Computed values

Crystal	Symmetry	System	Theory	Direction-averaged surface stress (tensile positive) [N/m]
B2 ScRh(110) surface	Pm-3m, no. 221	top layer ScRh, then ScRh	r2SCAN meta-GGA	2.3
Nb<sub>5</sub>Ni<sub>4</sub>P<sub>4</sub>(100) surface	I4/m, no. 87	top layer P, then Nb	r2SCAN meta-GGA	3.0